Simulation summary

At the DFT-r2SCAN level, a (112)-oriented surface of Cs2PbGe (I4_1/a, #88) shows a surface energy γ of 0.2 J/m^2. According to DFT-HSE06, a neutral Y vacancy (14-fold site) in Y4AuAl3 (P4/mmm) (32-atom cell, from the pure elements) (remark: doubtful: it includes the strain energy of another functional's geometry) has a defect formation enthalpy ΔH_f of 1.7 eV. According to rVV10, Ca2In2S5 (P-3m1) (remark: without LO-TO splitting) has a highest optical phonon frequency at Γ of 392 cm⁻¹. According to r2SCAN with HSE06 band edges, Dy_Ca in two-layer pseudowollastonite (CaSiO3) (site 8f at 0.09 0.24 0.5) (remark: 4f levels left out) has a (+/-) CTL above the VBM of 5.70 eV and a (+/-) CTL below the CBM of 0.84 eV. According to MACE-MPA-0 (machine-learned potential), Sc4TiO4 (I4/m) has a bulk modulus of 153 GPa. At the DFT-HSE06 level, IrNi6Cu (P4/mmm, #123) shows a ΔH_f of 0.0 eV/atom. At the DFT-r2SCAN level, La6UO12 (R-3) shows a phonon cut-off frequency ν_max of 693 cm⁻¹, a phonon band centre of 274 cm⁻¹, a Debye temperature θ_D from the average phonon frequency of 525 K, a maximum phonon gap of 77 cm⁻¹, an E_ZPE of 50.9 meV/atom and a constant-volume specific heat capacity at 298 K of 0.317 J/g·K. According to DFT-r2SCAN, ScPt3Zn2 (P-3m1, #164) (remark: elastically unstable) has an elastic modulus c11 of 226 GPa, an elastic modulus c12 of 171 GPa, an elastic modulus c13 of 123 GPa, an elastic modulus c33 of 254 GPa, an elastic modulus c44 of -4.9 GPa and an elastic modulus c14 of 56.6 GPa.